DFT results

According to r2SCAN+rVV10, ordered CdTe₀.₂S₀.₈ (I4̄m2) has a net moment of 0.00 μB per atom.

At the r2SCAN-L level, Cr₅CuSe₈ (F4̄3m) (+2.4% biaxial (001) strain at constant perpendicular cell length) shows a net moment of 1.07 μB per atom.

At the DFT (r2SCAN) level, RuRb₂F₆ (P3̄m1) shows a net moment of 0.00 μB per atom.

According to DFT (r2SCAN), Hf₅Si₄ (P6₃/mcm) has an energy of formation of -0.76 eV per atom.

At the r2SCAN with HSE06 band edges level, the F_O defect in alpha-Ga₄GeO₈ (4i site at (0.16, 0, 0.22)) shows a transition level above valence band (+1/0) of 4.21 eV and a transition level below conduction band (+1/0) of 0.04 eV.

At the DFT (r2SCAN) level, Zn₃HgCs₂F₁₂ (C2/m) shows an electrons per atom (filled shells, F 2p) of 5.7 and a band centre from the Fermi level (filled shells, F 2p) of -2.61 eV.

At the DFT (r2SCAN) level, barium aluminum borate difluoride (BaAl(BO₃)F₂) (P6̄2c) shows a refractive indices for light polarised (across c) of 1.647 and a refractive indices for light polarised (along c) of 1.608.

At the DFT (r2SCAN) level, Ni₂VNb (P4/mmm) shows a mean interband ε2 from 800 to 2500 nm of 51.

At the DFT (r2SCAN) level, CsMn(CN)3 (Fm-3m) (at 600 K) shows a frequency below which heat is carried in 100 nm grains (50%) of 120 cm-1.

According to DFT (r2SCAN), AlSr₃N₃ (P2₁/c) has an elastic constant (C46) of 8.1 GPa.

At the DFT (r2SCAN) level, V7S13 (R3) (remark: the magnetic order is undecided) shows a net moment of 0.00 μB per atom.

According to r2SCAN+rVV10, CaBa₂H₆ (P6̄m2) has a volume of 15.5 Å³ per atom.